First-principles data

MnNiRhIn (F-43m) was studied in r²SCAN, where its In 5s orbital occupancy per atom equals 1.2, its occupied In 5s band center relative to the Fermi level equals -6.81 eV, its In 5p orbital occupancy per atom equals 2.5 and its occupied In 5p band center relative to the Fermi level equals -3.71 eV.

Within HSE, Tb$_4$N$_2$Se$_3$ (C2/m, monoclinic) is found to have a high-frequency dielectric constant ε$_∞$ of 6.18, a refr. index of 2.49, a birefringence δ of 0.116, a reflectance in the transparent region below the gap of 0.182 and a clamped-ion polarisability of 31.5 Å³ per formula unit.

Mg on Cu's site in delafossite CuAlO2 (R-3m) was studied in r2SCAN with HSE06 band edges, where its N$_{unpaired}$ (q = +1) equals 0.00, its N$_{unpaired}$ (q = 0) equals 1 and its N$_{unpaired}$ (q = -1) equals 0.00.

intermetallic Ca$_4$Rh (I4$_1$/amd, tetragonal) was studied in r²SCAN, where its imaginary dielectric function ε$_2$ (interband only) at 0.5 eV equals 61, its imaginary dielectric function ε$_2$ (interband only) at 0.75 eV equals 60, its imaginary dielectric function ε$_2$ (interband only) at 1 eV equals 31, its imaginary dielectric function ε$_2$ (interband only) at 1.25 eV equals 16, its imaginary dielectric function ε$_2$ (interband only) at 1.5 eV equals 10 and its imaginary dielectric function ε$_2$ (interband only) at 2 eV equals 6.2.

Within HSE06 + SOC, negative charge carriers (e⁻) in SrYCuSe$_2$S (Cmcm, orthorhombic) is found to have a thermoelectric power at 600 K and a carrier density of 1e+18 cm⁻³ of -506 μV/K, a thermoelectric power at 600 K and a carrier density of 1e+19 cm⁻³ of -311 μV/K and a thermoelectric power at 600 K and a carrier density of 1e+20 cm⁻³ of -134 μV/K.

Within r2SCAN+rVV10 with HSE06 band edges, CdTe(110) on top of Ag$_2$BaGeS$_4$(001) is found to have a valence band lineup (CdTe measured from Ag$_2$BaGeS$_4$) of 0.01 eV and a conduction band lineup (CdTe measured from Ag$_2$BaGeS$_4$) of -0.33 eV.

the (331) intermetallic LiPdGa$_2$ surface (Fm$\bar{3}$m, cubic) was studied in r²SCAN (remark: perhaps lowered by a distortion), where its E$_{surf}$ equals 0.8 J/m².

Within a dielectric-dependent hybrid + SOC, the junction between K$_{0.5}$Na$_{0.5}$Ta$_{0.5}$Sb$_{0.5}$O$_3$ and PbTiO$_3$ on a (001) NdScO$_3$ substrate is found to have a valence band lineup (K$_{0.5}$Na$_{0.5}$Ta$_{0.5}$Sb$_{0.5}$O$_3$ measured from PbTiO$_3$) of -1.56 eV, a theoretical bandgap of K$_{0.5}$Na$_{0.5}$Ta$_{0.5}$Sb$_{0.5}$O$_3$ of 4.92 eV and a theoretical bandgap of PbTiO$_3$ of 2.33 eV.

Within r2SCAN+U, UEu2F8 (I4/mmm, No. 139) is found to have a theoretical E$_{gap}$ of 0.0 eV.

Ag$_2$CuSiS$_4$ (I$\bar{4}$, tetragonal) was studied in r²SCAN, where its log-log slope of magnetic moment versus volume equals 2.47 and its bulk modulus B equals 70.9 GPa.

antiperovskite Y$_3$SnC was studied in PBEsol + SOC, where its Eliashberg coupling constant λ equals 0.22, its percentage of the electron-phonon coupling constant λ from the three lowest branches equals 16 %, its T$_c$ equals 0.00 K, its anisotropic T$_c$ equals 0.00 K, its phonon-enhanced Sommerfeld coefficient equals 6.0 mJ/(K² mol of formula units) and its DOS at E$_F$ summed over both spin channels equals 0.41 per eV per atom.

Mg$_{32}$C$_{15}$As (Im$\bar{3}$m, cubic) was studied in r2SCANh, where its net magnetic moment μ equals 0.0 Bohr magnetons per atom.

Within r²SCAN, K3GdSc2O6 (C2/m) is found to have a mean atomic volume of 15 A^3/atom.

Hf$_2$CrB$_6$ (hafnium chromium boride) (P6/mmm, hexagonal) was studied in r²SCAN, where its σ$_{abs}$/V for a small spherical nanoparticle in water at λ = 400–700 nm equals 13 μm²/μm³ and its σ$_{abs}$/V for a small spherical nanoparticle in water at λ = 700–1350 nm equals 6.2 μm²/μm³.

Ta$_2$VSe$_6$ (tantalum vanadium selenide) (C2/m, monoclinic) was studied in r2SCAN+rVV10, where its nearest-neighbour bond length d(Ta–Se) equals 2.44 angstrom and its nearest-neighbour bond length d(V–Se) equals 2.57 angstrom.

Within r²SCAN, Ba$_3$YB$_{24}$ (barium yttrium boride) (P4/mmm, tetragonal) is found to have a C$_{11}$ of 427 GPa, a C$_{12}$ of 25.1 GPa, a C$_{13}$ of 24.8 GPa, a C$_{33}$ of 423 GPa, a C$_{44}$ of 85.4 GPa and a C$_{66}$ of 101 GPa.

SiO2 (I-42d) was studied in r²SCAN (remark: signs depend on the cell's orientation), where its second-harmonic generation coefficient d14 equals 0.42 pm/V.

A missing neodymium atom (V$_{Nd}$) in Nd(SO$_4$)(OH) (P2$_1$/c, monoclinic) (in the growth that favours it most) was studied in r2SCAN with HSE06 band edges, where its formation energy at the VBM for charge state +2 equals 2.31 eV, its formation energy at the VBM for charge state 0 equals 5.02 eV, its formation energy at the VBM for charge state -1 equals 7.03 eV, its formation energy at the VBM for charge state -2 equals 9.87 eV and its formation energy at the VBM for charge state -3 equals 12.44 eV.

TiO (titanium oxide) (P1, triclinic) was studied in r2SCAN+U, where its log-log slope of magnetic moment versus volume equals 6.40 and its bulk modulus B equals 155 GPa.

Within r²SCAN, Li4Ga3Si3O12Cl (P-43n) (remark: signs depend on the cell's orientation) is found to have a piezoelectric matrix element d$_{14}$ (strain-charge form) of 4.6 pC/N.

C18H28Br2 (P-1) was studied in r2SCAN+rVV10, where its C$_{44}$ equals 5.2 GPa, its C$_{55}$ equals 8.8 GPa, its C$_{66}$ equals 9.4 GPa, its C$_{14}$ equals 1.2 GPa, its C$_{15}$ equals 4.4 GPa and its C$_{16}$ equals 7.2 GPa.

Na$_3$EuI$_6$ (sodium europium iodide) (C2, monoclinic) was studied in r2SCAN+rVV10, where its E$_f$ equals -1.4 eV atom⁻¹.

Within r²SCAN, the (001) intermetallic La$_4$CoSnBi surface (Cmcm, orthorhombic) (a half-occupied layer of La termination above La$_2$CoSnBi) is found to have an E$_{vac}$ − E$_F$ of 2.3 eV.

Within r²SCAN, ZnAlON (Pmc2$_1$, orthorhombic) is found to have an ε(0) of 9.